Q: What does r2SCAN give for MgGeN2 (space group Cm)?
A: The Pugh ratio (K/G) is 1.84, the P-wave velocity V_P is 7.90 km s⁻¹, the transverse sound velocity is 4.43 km s⁻¹, the mean sound speed is 4.94 km s⁻¹, the θ_Debye is 646 K and the lower limit of lattice thermal conductivity is 1.8 W m-1 K-1.

Q: What does r²SCAN+U give for ZnNiRhO4 (space group Imma) (remark: metallic, and in good metals electrons carry most of the heat)?
A: The Pugh ratio (K/G) is 2.98, the P-wave velocity V_P is 6.37 km s⁻¹, the transverse sound velocity is 3.07 km s⁻¹, the mean sound speed is 3.45 km s⁻¹, the θ_Debye is 467 K and the lower limit of lattice thermal conductivity is 1.4 W m-1 K-1.

Task: estimate the r2SCAN result for Sc8CSe3S3 (space group R-3m) (remark: metallic, and in good metals electrons carry most of the heat).
Answer: Pugh ratio (K/G) 1.45, P-wave velocity V_P 6.43 km s⁻¹, transverse sound velocity 3.86 km s⁻¹, mean sound speed 4.27 km s⁻¹, θ_Debye 473 K and lower limit of lattice thermal conductivity 1.1 W m-1 K-1

Q: What does r²SCAN+rVV10 give for KPb2Br5 (space group I4/mcm)?
A: The Pugh ratio (K/G) is 1.81, the P-wave velocity V_P is 2.57 km s⁻¹, the transverse sound velocity is 1.45 km s⁻¹, the mean sound speed is 1.61 km s⁻¹, the θ_Debye is 153 K and the lower limit of lattice thermal conductivity is 0.31 W m-1 K-1.

Q: What does r²SCAN+rVV10 give for ZnSb4(NH3)6S7 (space group P-1)?
A: The Pugh ratio (K/G) is 2.20, the P-wave velocity V_P is 3.28 km s⁻¹, the transverse sound velocity is 1.75 km s⁻¹, the mean sound speed is 1.95 km s⁻¹, the θ_Debye is 242 K and the lower limit of lattice thermal conductivity is 0.66 W m-1 K-1.

Task: estimate the r2SCAN result for Ti3Cu4Si2 (space group P-62m) (remark: metallic, and in good metals electrons carry most of the heat).
Answer: Pugh ratio (K/G) 1.84, P-wave velocity V_P 6.68 km s⁻¹, transverse sound velocity 3.75 km s⁻¹, mean sound speed 4.17 km s⁻¹, θ_Debye 521 K and lower limit of lattice thermal conductivity 1.4 W m-1 K-1

Task: estimate the r2SCAN result for Au2Zn (space group I4/mmm) (remark: metallic, and in good metals electrons carry most of the heat).
Answer: Pugh ratio (K/G) 8.42, P-wave velocity V_P 3.22 km s⁻¹, transverse sound velocity 1.03 km s⁻¹, mean sound speed 1.18 km s⁻¹, θ_Debye 138 K and lower limit of lattice thermal conductivity 0.46 W m-1 K-1

Q: What does r2SCAN give for ScMn2SiC (space group Cmcm) (remark: metallic, and in good metals electrons carry most of the heat)?
A: The Pugh ratio (K/G) is 1.81, the P-wave velocity V_P is 7.30 km s⁻¹, the transverse sound velocity is 4.12 km s⁻¹, the mean sound speed is 4.58 km s⁻¹, the θ_Debye is 584 K and the lower limit of lattice thermal conductivity is 1.6 W m-1 K-1.

Q: What does r2SCAN give for CuMoO4 (space group P-1)?
A: The Pugh ratio (K/G) is 2.38, the P-wave velocity V_P is 5.07 km s⁻¹, the transverse sound velocity is 2.63 km s⁻¹, the mean sound speed is 2.94 km s⁻¹, the θ_Debye is 375 K and the lower limit of lattice thermal conductivity is 1.1 W m-1 K-1.

Task: estimate the r2SCAN result for Sr5(PO4)3Br (space group P63/m).
Answer: Pugh ratio (K/G) 1.83, P-wave velocity V_P 5.41 km s⁻¹, transverse sound velocity 3.04 km s⁻¹, mean sound speed 3.39 km s⁻¹, θ_Debye 410 K and lower limit of lattice thermal conductivity 1.1 W m-1 K-1

Q: What does r2SCAN give for MoNi4Pt4 (space group I4/mmm) (remark: metallic, and in good metals electrons carry most of the heat)?
A: The Pugh ratio (K/G) is 2.56, the P-wave velocity V_P is 4.83 km s⁻¹, the transverse sound velocity is 2.45 km s⁻¹, the mean sound speed is 2.75 km s⁻¹, the θ_Debye is 344 K and the lower limit of lattice thermal conductivity is 0.96 W m-1 K-1.

Task: estimate the r²SCAN+rVV10 result for Cs2Bi2US6 (space group C2/m).
Answer: Pugh ratio (K/G) 2.00, P-wave velocity V_P 3.33 km s⁻¹, transverse sound velocity 1.82 km s⁻¹, mean sound speed 2.03 km s⁻¹, θ_Debye 191 K and lower limit of lattice thermal conductivity 0.38 W m-1 K-1

Task: estimate the r2SCAN result for Ba4PdAg3 (space group Pmm2) (remark: metallic, and in good metals electrons carry most of the heat).
Answer: Pugh ratio (K/G) 2.13, P-wave velocity V_P 2.65 km s⁻¹, transverse sound velocity 1.42 km s⁻¹, mean sound speed 1.59 km s⁻¹, θ_Debye 145 K and lower limit of lattice thermal conductivity 0.29 W m-1 K-1

Task: estimate the r2SCAN result for TmCuGe (space group P6_3/mmc) (remark: metallic, and in good metals electrons carry most of the heat).
Answer: Pugh ratio (K/G) 1.61, P-wave velocity V_P 4.47 km s⁻¹, transverse sound velocity 2.61 km s⁻¹, mean sound speed 2.89 km s⁻¹, θ_Debye 327 K and lower limit of lattice thermal conductivity 0.78 W m-1 K-1

Task: estimate the r2SCAN result for Mg2Pd3Ag (space group Cmmm) (remark: metallic, and in good metals electrons carry most of the heat).
Answer: Pugh ratio (K/G) 2.82, P-wave velocity V_P 4.56 km s⁻¹, transverse sound velocity 2.24 km s⁻¹, mean sound speed 2.51 km s⁻¹, θ_Debye 298 K and lower limit of lattice thermal conductivity 0.80 W m-1 K-1

Task: estimate the r2SCAN result for Y3Pd2PtSn3 (space group P-62m) (remark: metallic, and in good metals electrons carry most of the heat).
Answer: Pugh ratio (K/G) 2.03, P-wave velocity V_P 4.51 km s⁻¹, transverse sound velocity 2.46 km s⁻¹, mean sound speed 2.74 km s⁻¹, θ_Debye 293 K and lower limit of lattice thermal conductivity 0.67 W m-1 K-1

Q: What does r2SCAN give for SrPd2Al3 (space group Cmcm) (remark: metallic, and in good metals electrons carry most of the heat)?
A: The Pugh ratio (K/G) is 2.12, the P-wave velocity V_P is 5.15 km s⁻¹, the transverse sound velocity is 2.77 km s⁻¹, the mean sound speed is 3.09 km s⁻¹, the θ_Debye is 342 K and the lower limit of lattice thermal conductivity is 0.82 W m-1 K-1.

Task: estimate the r2SCAN result for Sr5Pt4 (space group Pnma) (remark: metallic, and in good metals electrons carry most of the heat).
Answer: Pugh ratio (K/G) 1.96, P-wave velocity V_P 2.92 km s⁻¹, transverse sound velocity 1.61 km s⁻¹, mean sound speed 1.79 km s⁻¹, θ_Debye 176 K and lower limit of lattice thermal conductivity 0.37 W m-1 K-1

Q: What does r²SCAN+rVV10 give for Ba6Ge2ON (space group Fm-3m) (remark: metallic, and in good metals electrons carry most of the heat)?
A: The Pugh ratio (K/G) is 1.73, the P-wave velocity V_P is 3.74 km s⁻¹, the transverse sound velocity is 2.14 km s⁻¹, the mean sound speed is 2.38 km s⁻¹, the θ_Debye is 225 K and the lower limit of lattice thermal conductivity is 0.45 W m-1 K-1.

Q: What does r2SCAN give for Ti5PdPt4 (space group P4/mmm) (remark: metallic, and in good metals electrons carry most of the heat)?
A: The Pugh ratio (K/G) is 2.18, the P-wave velocity V_P is 5.15 km s⁻¹, the transverse sound velocity is 2.75 km s⁻¹, the mean sound speed is 3.07 km s⁻¹, the θ_Debye is 368 K and the lower limit of lattice thermal conductivity is 0.96 W m-1 K-1.

Q: What does r2SCAN give for Zr3Ni2Pd2Sb4 (space group Pm) (remark: metallic, and in good metals electrons carry most of the heat)?
A: The Pugh ratio (K/G) is 2.74, the P-wave velocity V_P is 4.52 km s⁻¹, the transverse sound velocity is 2.24 km s⁻¹, the mean sound speed is 2.51 km s⁻¹, the θ_Debye is 276 K and the lower limit of lattice thermal conductivity is 0.68 W m-1 K-1.

Task: estimate the r2SCAN result for TiV2Mo (space group Immm) (remark: metallic, and in good metals electrons carry most of the heat).
Answer: Pugh ratio (K/G) 2.61, P-wave velocity V_P 5.99 km s⁻¹, transverse sound velocity 3.01 km s⁻¹, mean sound speed 3.38 km s⁻¹, θ_Debye 410 K and lower limit of lattice thermal conductivity 1.1 W m-1 K-1

Task: estimate the r2SCAN result for tychite (Na6Mg2(CO3)4(SO4)).
Answer: Pugh ratio (K/G) 1.66, P-wave velocity V_P 6.61 km s⁻¹, transverse sound velocity 3.82 km s⁻¹, mean sound speed 4.24 km s⁻¹, θ_Debye 560 K and lower limit of lattice thermal conductivity 1.6 W m-1 K-1

Q: What does r2SCAN give for NbVPd (space group P-1) (remark: metallic, and in good metals electrons carry most of the heat)?
A: The Pugh ratio (K/G) is 3.60, the P-wave velocity V_P is 5.43 km s⁻¹, the transverse sound velocity is 2.44 km s⁻¹, the mean sound speed is 2.76 km s⁻¹, the θ_Debye is 330 K and the lower limit of lattice thermal conductivity is 0.93 W m-1 K-1.

Q: What does r2SCAN give for Ta3S4 (space group C2/m) (remark: metallic, and in good metals electrons carry most of the heat)?
A: The Pugh ratio (K/G) is 1.70, the P-wave velocity V_P is 4.91 km s⁻¹, the transverse sound velocity is 2.82 km s⁻¹, the mean sound speed is 3.13 km s⁻¹, the θ_Debye is 359 K and the lower limit of lattice thermal conductivity is 0.87 W m-1 K-1.

Q: What does r2SCAN give for Sr2PdPt3Si4 (space group P-4m2) (remark: metallic, and in good metals electrons carry most of the heat)?
A: The Pugh ratio (K/G) is 2.60, the P-wave velocity V_P is 4.57 km s⁻¹, the transverse sound velocity is 2.30 km s⁻¹, the mean sound speed is 2.58 km s⁻¹, the θ_Debye is 292 K and the lower limit of lattice thermal conductivity is 0.73 W m-1 K-1.

Q: What does r²SCAN+rVV10 give for BaSbBr (space group P2_1/m) (remark: metallic, and in good metals electrons carry most of the heat)?
A: The Pugh ratio (K/G) is 1.59, the P-wave velocity V_P is 3.41 km s⁻¹, the transverse sound velocity is 1.99 km s⁻¹, the mean sound speed is 2.21 km s⁻¹, the θ_Debye is 203 K and the lower limit of lattice thermal conductivity is 0.39 W m-1 K-1.

Task: estimate the r2SCAN result for CeNiSi (space group I4_1md) (remark: metallic, and in good metals electrons carry most of the heat).
Answer: Pugh ratio (K/G) 3.16, P-wave velocity V_P 4.53 km s⁻¹, transverse sound velocity 2.14 km s⁻¹, mean sound speed 2.41 km s⁻¹, θ_Debye 269 K and lower limit of lattice thermal conductivity 0.69 W m-1 K-1

Q: What does r²SCAN+rVV10 give for Np2Cl8F (space group P-1)?
A: The Pugh ratio (K/G) is 2.18, the P-wave velocity V_P is 2.45 km s⁻¹, the transverse sound velocity is 1.30 km s⁻¹, the mean sound speed is 1.46 km s⁻¹, the θ_Debye is 142 K and the lower limit of lattice thermal conductivity is 0.30 W m-1 K-1.

Q: What does r2SCAN give for Mg2Pd3Ga2 (space group C2/m) (remark: metallic, and in good metals electrons carry most of the heat)?
A: The Pugh ratio (K/G) is 4.27, the P-wave velocity V_P is 4.32 km s⁻¹, the transverse sound velocity is 1.82 km s⁻¹, the mean sound speed is 2.06 km s⁻¹, the θ_Debye is 242 K and the lower limit of lattice thermal conductivity is 0.69 W m-1 K-1.

Task: estimate the r²SCAN+rVV10 result for CrSnSe4 (space group C2/m) (remark: metallic, and in good metals electrons carry most of the heat).
Answer: Pugh ratio (K/G) 2.73, P-wave velocity V_P 3.26 km s⁻¹, transverse sound velocity 1.62 km s⁻¹, mean sound speed 1.81 km s⁻¹, θ_Debye 189 K and lower limit of lattice thermal conductivity 0.44 W m-1 K-1

Q: What does r2SCAN give for BaRu3Sn6 (space group Cmcm) (remark: metallic, and in good metals electrons carry most of the heat)?
A: The Pugh ratio (K/G) is 2.04, the P-wave velocity V_P is 3.88 km s⁻¹, the transverse sound velocity is 2.11 km s⁻¹, the mean sound speed is 2.36 km s⁻¹, the θ_Debye is 244 K and the lower limit of lattice thermal conductivity is 0.54 W m-1 K-1.